Calculated properties

We ran HSE06 hybrid DFT on Y25Sb5Se18Cl2 [P1] (middle pair) (remark: doubtful: it includes the strain energy of another functional's geometry) and found that its pairwise interaction energy ΔE_int (positive = repulsive) is -0.058 eV.
We ran HSE06 hybrid DFT on La6Rh10Pt2Ga3As9 [P2, monoclinic] (distant dopant pair) (remark: doubtful: it includes the strain energy of another functional's geometry) and found that its pairwise interaction energy ΔE_int (positive = repulsive) is -0.502 eV.